First-principles data

At the DFT (r2SCAN) level, Ti$_{2}$MnGe$_{2}$ in P4/mbm, no. 127 shows an average Bader charge of Ti of 1.26 e, an average Bader charge of Mn of 0.19 e and an average Bader charge of Ge of -1.35 e.